crystal	symmetry	system	functional	result
La₂ZnPtO₆	P2₁/c, monoclinic	point defect N_O, Wyckoff 4e, fractional coordinates (0.26, 0.7, 0.05), defect formation energy minimized over allowed chemical potentials	r²SCAN with HSE06 band edges	charge-state +1 formation energy (E_F at the VB maximum) 2.78 eV; charge-state 0 formation energy (E_F at the VB maximum) 3.91 eV; charge-state -1 formation energy (E_F at the VB maximum) 5.55 eV
orthorhombic silver thiogallate	-	point defect N_S, lattice site 4a (0.06 0.61 0.65), growth environment most favourable for its incorporation	r²SCAN with HSE06 band edges	charge-state +2 formation energy (E_F at the VB maximum) 3.10 eV; charge-state +1 formation energy (E_F at the VB maximum) 3.36 eV; charge-state 0 formation energy (E_F at the VB maximum) 2.79 eV; charge-state -1 formation energy (E_F at the VB maximum) 3.59 eV